DFT results

| Compound | Space group | Functional | Result |
|---|---|---|---|
| Co3Ni2Pd2 | C2/m | r2SCAN | cell volume (14 atoms) 170.7 Å³; volume per atom 12.19 Å³ |
| SrNi2Ta2O7 | I4/mmm | PBE+U | unit cell volume (24 atoms) 304.6 Å³; volume per atom 12.69 Å³ |
| tetragonal ZrSnBa$_{2}$O$_{6}$ | P4/mmm, no. 123 | MACE-MPA-0 (machine-learned potential) | unit-cell volume (10 atoms) 150.5 Å³ |
| hexagonal GaZnTi | P-6m2, no. 187 | r2SCAN | conventional cell volume (3 atoms) 45.15 Å³ |
| trigonal Ni$_{2}$HgI$_{6}$ | P-31m, no. 162 | r²SCAN+U+rVV10 | unit cell volume (Z = 1) 290.6 Å³; volume per atom 32.29 Å³ |
| tetragonal Ga$_{2}$AuRuLa | P4/nmm, no. 129 | rVV10 | volume of the unit cell 209.4 Å³; number of formula units Z 2 |
| tetragonal Te$_{2}$I | P4/nmm, no. 129 | r²SCAN+rVV10 | unit-cell volume (6 atoms) 223.7 Å³ |
| trigonal Ga$_{5}$InAs$_{3}$Sb$_{3}$ | P3m1, no. 156 | WC | volume of the conventional unit cell 323.8 Å³; number of atoms in the cell 12; volume per atom 26.98 Å³ |
| 3R-WS$_{2}$ | - | r²SCAN+D3(BJ) | conventional cell volume (hexagonal axes) 161.6 Å³; number of formula units Z 3 |
| trigonal WAl$_{2}$Ba$_{3}$O$_{9}$ | P-3m1, no. 164 | r²SCAN+D3(BJ) | cell volume V (Z = 1) 184.1 Å³ |
| bromargyrite (AgBr) | - | PET-MAD-S 1.6 (machine-learned potential) | volume of the unit cell 194.6 Å³; number of atoms in the cell 8; volume per atom 24.33 Å³ |
| orthorhombic HfSc$_{2}$N$_{3}$ | Immm, no. 71 | r²SCAN+SOC | unit-cell volume (12 atoms) 136.8 Å³; volume per atom 11.40 Å³ |
| tetragonal BiCdK | P4/nmm, no. 129 | PBEsol | conventional cell volume 198.1 Å³; number of atoms in the cell 6; volume per atom 33.02 Å³ |
| tetragonal MnCuRbS$_{2}$ | I-4m2, no. 119 | PBEsol | unit cell volume 201.8 Å³; number of atoms in the cell 10 |
| Ca3LuNP2 | Immm | PBEsol | unit cell volume (14 atoms) 295.4 Å³ |
| cubic Gd$_{4}$As$_{3}$Te | Pm-3m, no. 221 | r2SCAN | volume of the unit cell (Z = 1) 212.8 Å³ |